Computed values

SrMg4Ag (Pmma) by DFT-r2SCAN → volume of the unit cell 312.5 Å³, number of formula units Z 2
NaAlGeSe4 (I-4) by DFT-PBEsol → volume of the unit cell (14 atoms) 369.8 Å³, volume per atom 26.41 Å³
Ru2MoNi (P-6m2) by SCAN → volume of the unit cell (Z = 1) 52.73 Å³
ThCr2Si2-type BaNi2As2 by DFT-PBE → volume of the unit cell (Z = 2) 207.0 Å³
Si3C2Ge (Cm) by rSCAN → volume of the unit cell 315.5 Å³, number of formula units Z 4, volume per atom 13.15 Å³
LiNbO3 (R3c) by PET-OMat-S (machine-learned potential) → volume of the unit cell (hexagonal axes) 331.6 Å³, number of atoms in the cell 30
CaNb3Se6 (P6_3/mcm) by DFT-r2SCAN → volume of the unit cell (Z = 2) 474.4 Å³
AsTe (P-3m1) by r²SCAN+rVV10 → volume of the unit cell 320.8 Å³, number of atoms in the cell 12, volume per atom 26.73 Å³
Hf2TiInC (P4/mmm) by DFT-HSE06 → volume of the unit cell 85.88 Å³, number of atoms in the cell 5
InTaO2 (P-1) by DFT-r2SCAN → volume of the unit cell (Z = 18) 1144 Å³, volume per atom 15.89 Å³
Sr4SnTe5 (R-3m) by DFT-PBEsol → volume of the unit cell (hexagonal axes) 1057 Å³, number of atoms in the cell 30
RuIr2NiAl4 (P4mm) by r²SCAN+rVV10 → volume of the unit cell (8 atoms) 103.0 Å³, volume per atom 12.88 Å³
SrCoCdGa2 (P4/mmm) by TM → volume of the unit cell 104.2 Å³, number of formula units Z 1
TiSi3O8 (Immm) by DFT-PBEsol → volume of the unit cell (24 atoms) 204.1 Å³, volume per atom 8.502 Å³
zinc blende GaP by revPBE → volume of the unit cell (8 atoms) 170.2 Å³, volume per atom 21.27 Å³
Ca3V2O8 (R-3m) by DFT-HSE06 → volume of the unit cell (hexagonal axes) 501.8 Å³, number of atoms in the cell 39
MoNi2Al (Fm-3m) by MACE-MPA-0 (machine-learned potential) → volume of the unit cell 206.5 Å³, number of formula units Z 4
PtCd8Zn7Si16P32 (I-4) by DFT-r2SCAN → volume of the unit cell 2563 Å³, number of formula units Z 2
La2Pd4AgAl3 (P-4m2) by DFT-r2SCAN → volume of the unit cell 200.7 Å³, number of formula units Z 1
Rb2PtH3Br3 (P31m) by DFT-r2SCAN → volume of the unit cell 224.6 Å³, number of formula units Z 1, volume per atom 24.96 Å³
Mg10GeTe12 (P3) by DFT-r2SCAN → volume of the unit cell (Z = 1) 787.1 Å³
Si (Ia-3) by DFT-PBEsol → volume of the unit cell 288.0 Å³, number of atoms in the cell 16
KAg2UCl8 (P-1) by r²SCAN+U → volume of the unit cell (12 atoms) 372.1 Å³
Sn2Si5C (P3m1) by DFT-r2SCAN → volume of the unit cell (Z = 1) 167.0 Å³